Computed values

At the r2SCAN+U+rVV10 level, CrKBrCl2 (P4/mmm, tetragonal) shows an electrons per atom (filled shells, K 3p) of 6.0, a band centre from the Fermi level (filled shells, K 3p) of -14.34 eV, an electrons per atom (filled shells, Cr 3d) of 4.7, a band centre from the Fermi level (filled shells, Cr 3d) of -2.55 eV, an electrons per atom (filled shells, Br 4p) of 5.6 and a band centre from the Fermi level (filled shells, Br 4p) of -3.78 eV.
At the r2SCAN+rVV10 level, CuMnSb2Se5 (Cmc21) shows an electrons per atom (filled shells, Cu 3d) of 9.7, a band centre from the Fermi level (filled shells, Cu 3d) of -2.44 eV, an electrons per atom (filled shells, Mn 3d) of 5.3, a band centre from the Fermi level (filled shells, Mn 3d) of -3.29 eV, an electrons per atom (filled shells, Sb 5s) of 1.9 and a band centre from the Fermi level (filled shells, Sb 5s) of -8.88 eV.
At the r2SCAN level, SiO2 (R-3, rhombohedral) shows an electrons per atom (filled shells, Si 3p) of 0.9, a band centre from the valence band top (filled shells, Si 3p) of -4.56 eV, an electrons per atom (filled shells, O 2p) of 5.2 and a band centre from the valence band top (filled shells, O 2p) of -2.71 eV.
According to r2SCAN, Al3Mn3V2 (Immm, orthorhombic) has an electrons per atom (filled shells, V 3d) of 4.0, a band centre from the Fermi level (filled shells, V 3d) of -1.68 eV, an electrons per atom (filled shells, Mn 3d) of 5.8, a band centre from the Fermi level (filled shells, Mn 3d) of -2.69 eV, an electrons per atom (filled shells, Al 3p) of 2.5 and a band centre from the Fermi level (filled shells, Al 3p) of -3.61 eV.
According to r2SCAN, Au5Bi2 (C2/m) has an electrons per atom (filled shells, Au 5d) of 9.7, a band centre from the Fermi level (filled shells, Au 5d) of -4.39 eV, an electrons per atom (filled shells, Bi 6s) of 2.0, a band centre from the Fermi level (filled shells, Bi 6s) of -11.06 eV, an electrons per atom (filled shells, Bi 6p) of 3.2 and a band centre from the Fermi level (filled shells, Bi 6p) of -3.56 eV.
At the r2SCAN+rVV10 level, InTeS (Cmcm, orthorhombic) shows an electrons per atom (filled shells, In 5s) of 1.0, a band centre from the Fermi level (filled shells, In 5s) of -6.51 eV, an electrons per atom (filled shells, In 5p) of 1.6, an electrons per atom (filled shells, Te 5s) of 1.8, a band centre from the Fermi level (filled shells, Te 5s) of -11.52 eV and an electrons per atom (filled shells, Te 5p) of 4.1.
According to r2SCAN, GaPd4La2P3 (P-4m2, tetragonal) has an electrons per atom (filled shells, Ga 4s) of 1.2, a band centre from the Fermi level (filled shells, Ga 4s) of -6.52 eV, an electrons per atom (filled shells, Ga 4p) of 2.0, a band centre from the Fermi level (filled shells, Ga 4p) of -3.27 eV, an electrons per atom (filled shells, P 3p) of 3.6 and a band centre from the Fermi level (filled shells, P 3p) of -3.91 eV.
At the r2SCAN+rVV10 level, Bi3CaO4Br3 (I4mm, tetragonal) shows an electrons per atom (filled shells, Bi 6s) of 1.8, a band centre from the valence band top (filled shells, Bi 6s) of -9.15 eV, an electrons per atom (filled shells, Bi 6p) of 1.5, a band centre from the valence band top (filled shells, Bi 6p) of -4.09 eV, an electrons per atom (filled shells, O 2p) of 5.0 and a band centre from the valence band top (filled shells, O 2p) of -2.89 eV.
According to r2SCAN, Y3CoGa3Sn2 (P-62m) has an electrons per atom (filled shells, Y 4d) of 2.1, a band centre from the Fermi level (filled shells, Y 4d) of -2.40 eV, an electrons per atom (filled shells, Co 3d) of 7.9, a band centre from the Fermi level (filled shells, Co 3d) of -1.68 eV, an electrons per atom (filled shells, Ga 4s) of 1.1 and a band centre from the Fermi level (filled shells, Ga 4s) of -6.61 eV.
According to r2SCAN, GaPd2CaGe (P4/nmm, tetragonal) has an electrons per atom (filled shells, Pd 4d) of 9.3, a band centre from the Fermi level (filled shells, Pd 4d) of -3.63 eV, an electrons per atom (filled shells, Ga 4s) of 1.2, a band centre from the Fermi level (filled shells, Ga 4s) of -6.50 eV, an electrons per atom (filled shells, Ga 4p) of 2.3 and a band centre from the Fermi level (filled shells, Ga 4p) of -3.06 eV.
According to r2SCAN+rVV10, Na5TlSe4 (P21/m) has an electrons per atom (filled shells, Tl 6s) of 1.2, a band centre from the valence band top (filled shells, Tl 6s) of -6.02 eV, an electrons per atom (filled shells, Tl 6p) of 1.6, an electrons per atom (filled shells, Se 4p) of 5.0 and a band centre from the valence band top (filled shells, Se 4p) of -1.23 eV.
At the r2SCAN level, BiIr2O6 (P-31m) shows an electrons per atom (filled shells, O 2p) of 4.9 and a band centre from the valence band top (filled shells, O 2p) of -4.63 eV.
According to r2SCAN, In5AgSc6 (Cmmm, orthorhombic) has an electrons per atom (filled shells, Sc 3d) of 1.9, a band centre from the Fermi level (filled shells, Sc 3d) of -1.42 eV, an electrons per atom (filled shells, Ag 4d) of 9.7, a band centre from the Fermi level (filled shells, Ag 4d) of -5.02 eV, an electrons per atom (filled shells, In 5s) of 1.2 and a band centre from the Fermi level (filled shells, In 5s) of -5.90 eV.
At the r2SCAN level, Au5Ba6Ge (Cmmm, orthorhombic) shows an electrons per atom (filled shells, Ba 5p) of 6.0, a band centre from the Fermi level (filled shells, Ba 5p) of -14.23 eV, an electrons per atom (filled shells, Au 5d) of 9.9, a band centre from the Fermi level (filled shells, Au 5d) of -4.49 eV, an electrons per atom (filled shells, Ge 4s) of 1.8 and a band centre from the Fermi level (filled shells, Ge 4s) of -7.48 eV.
According to r2SCAN, SnGa6Zn (P4/mmm, tetragonal) has an electrons per atom (filled shells, Sn 5s) of 1.5, a band centre from the Fermi level (filled shells, Sn 5s) of -6.47 eV, an electrons per atom (filled shells, Sn 5p) of 2.2 and a band centre from the Fermi level (filled shells, Sn 5p) of -3.93 eV.
According to r2SCAN+U, Fe2VP3O12 (C2/c, monoclinic) has an electrons per atom (filled shells, Fe 3d) of 5.6, a band centre from the valence band top (filled shells, Fe 3d) of -5.92 eV, an electrons per atom (filled shells, V 3d) of 3.0, a band centre from the valence band top (filled shells, V 3d) of -1.85 eV, an electrons per atom (filled shells, P 3p) of 1.0 and a band centre from the valence band top (filled shells, P 3p) of -5.61 eV.
At the r2SCAN level, Y5Pd2Ga4 (Pbam) shows an electrons per atom (filled shells, Y 4d) of 2.0, a band centre from the Fermi level (filled shells, Y 4d) of -2.28 eV, an electrons per atom (filled shells, Pd 4d) of 9.2, a band centre from the Fermi level (filled shells, Pd 4d) of -3.77 eV, an electrons per atom (filled shells, Ga 4s) of 1.2 and a band centre from the Fermi level (filled shells, Ga 4s) of -6.30 eV.
According to r2SCAN+rVV10, C8H3ClN3OS4 (Pna21, orthorhombic) has an electrons per atom (filled shells, C 2p) of 2.4, a band centre from the Fermi level (filled shells, C 2p) of -6.95 eV, an electrons per atom (filled shells, H 1s) of 0.6, a band centre from the Fermi level (filled shells, H 1s) of -7.33 eV, an electrons per atom (filled shells, O 2p) of 4.6 and a band centre from the Fermi level (filled shells, O 2p) of -4.62 eV.
At the r2SCAN level, Al2Cu3NiZr2 (P3m1, trigonal) shows an electrons per atom (filled shells, Al 3p) of 2.6 and a band centre from the Fermi level (filled shells, Al 3p) of -2.97 eV.
According to r2SCAN+rVV10, C10H14CrN2NaO8 (C2/c, monoclinic) has an electrons per atom (filled shells, Cr 3d) of 4.2, a band centre from the valence band top (filled shells, Cr 3d) of -1.72 eV, an electrons per atom (filled shells, C 2p) of 2.5, a band centre from the valence band top (filled shells, C 2p) of -5.93 eV, an electrons per atom (filled shells, O 2p) of 4.7 and a band centre from the valence band top (filled shells, O 2p) of -3.74 eV.
According to r2SCAN+rVV10, NH4La(C2O4)(SO4)·H2O (P21/c, monoclinic) has an electrons per atom (filled shells, La 4f) of 0.2, a band centre from the valence band top (filled shells, La 4f) of -2.36 eV, an electrons per atom (filled shells, C 2p) of 1.8, a band centre from the valence band top (filled shells, C 2p) of -6.29 eV, an electrons per atom (filled shells, S 3p) of 1.2 and a band centre from the valence band top (filled shells, S 3p) of -5.69 eV.
At the r2SCAN level, ZnNi2Ti (P4/mmm, tetragonal) shows an electrons per atom (filled shells, Ti 3d) of 3.0, a band centre from the Fermi level (filled shells, Ti 3d) of -2.63 eV, an electrons per atom (filled shells, Ni 3d) of 8.9, a band centre from the Fermi level (filled shells, Ni 3d) of -2.34 eV, an electrons per atom (filled shells, Zn 3d) of 10 and a band centre from the Fermi level (filled shells, Zn 3d) of -7.51 eV.
At the r2SCAN level, Ni8ScP2 (C2/m, monoclinic) shows an electrons per atom (filled shells, Sc 3d) of 1.9, a band centre from the Fermi level (filled shells, Sc 3d) of -2.72 eV, an electrons per atom (filled shells, Ni 3d) of 8.9, a band centre from the Fermi level (filled shells, Ni 3d) of -2.17 eV, an electrons per atom (filled shells, P 3p) of 3.8 and a band centre from the Fermi level (filled shells, P 3p) of -5.78 eV.
According to r2SCAN, Al8Au3Ca3 (C2/m, monoclinic) has an electrons per atom (filled shells, Au 5d) of 9.6, a band centre from the Fermi level (filled shells, Au 5d) of -5.66 eV, an electrons per atom (filled shells, Al 3p) of 2.5 and a band centre from the Fermi level (filled shells, Al 3p) of -3.27 eV.